Compound	Symmetry	Theory	Result
(H3O)2KAlF6	Pa-3	r2SCAN shifted to the HSE06 gap	onset of direct absorption at 10 per μm 10.21 eV; direct absorption at 589 nm 0.00 per μm; efficiency of an ideal solar cell 0.5 μm thick by direct absorption 0.0 %
Li2LaPuSe4	P2/m	r2SCAN+rVV10 shifted to the HSE06 gap	onset of direct absorption at 10 per μm 2.38 eV; direct absorption at 589 nm 0.00 per μm; efficiency of an ideal solar cell 0.5 μm thick by direct absorption 16.0 %
Cs4PtAs2	R-3m	r2SCAN+rVV10 shifted to the HSE06 gap	onset of direct absorption at 10 per μm 1.29 eV; efficiency of an ideal solar cell 0.5 μm thick by direct absorption 24.6 %
Li10B14O25Br2	F23	r2SCAN shifted to the HSE06 gap	onset of direct absorption at 10 per μm 9.36 eV; direct absorption at 589 nm 0.00 per μm; efficiency of an ideal solar cell 0.5 μm thick by direct absorption 0.0 %
BaIn2O4	Fd-3m	r2SCAN shifted to the HSE06 gap	onset of direct absorption at 10 per μm 4.51 eV; direct absorption at 589 nm 0.00 per μm; efficiency of an ideal solar cell 0.5 μm thick by direct absorption 0.8 %
HfP2O7	Pa-3	r2SCAN shifted to the HSE06 gap	onset of direct absorption at 10 per μm 7.62 eV; direct absorption at 589 nm 0.00 per μm; efficiency of an ideal solar cell 0.5 μm thick by direct absorption 0.0 %
Cs2As3	Fmmm	r2SCAN+rVV10 shifted to the HSE06 gap	onset of direct absorption at 10 per μm 1.52 eV; efficiency of an ideal solar cell 0.5 μm thick by direct absorption 20.3 %
K4BaU3O12	Im-3m	r2SCAN shifted to the HSE06 gap + SOC	onset of direct absorption at 10 per μm 4.21 eV; direct absorption at 589 nm 0.00 per μm; efficiency of an ideal solar cell 0.5 μm thick by direct absorption 0.9 %